crystal & symmetry & theory & bulk modulus [GPa] \\
\hline
Mg3MnNi2 & Fd-3m & r2SCAN & 76 \\
SnBeAg$_2$Te$_4$ & No. 121 & r²SCAN+rVV10 & 48 \\
6H-perovskite Ir$_2$ZrBa$_3$O$_9$ & - & r2SCAN & 153 \\
ZnAg$_4$Ba$_5$ & No. 123 & r2SCAN & 25 \\